DFT results

Compound, Symmetry, Theory, Result
triclinic VSbO2F6, P-1, r2SCAN+rVV10, V 3d electron count per atom (filled states) 2.8; occupied V 3d band center relative to the valence band maximum -3.16 eV; Sb 5s electron count per atom (filled states) 0.6; occupied Sb 5s band center relative to the valence band maximum -7.38 eV; Sb 5p electron count per atom (filled states) 0.8; occupied Sb 5p band center relative to the valence band maximum -4.20 eV
triclinic VO12S3, P-1, r2SCAN+rVV10, V 3d electron count per atom (filled states) 2.9; occupied V 3d band center relative to the valence band maximum -3.88 eV; S 3p electron count per atom (filled states) 1.3; occupied S 3p band center relative to the valence band maximum -6.46 eV; O 2p electron count per atom (filled states) 4.7; occupied O 2p band center relative to the valence band maximum -3.27 eV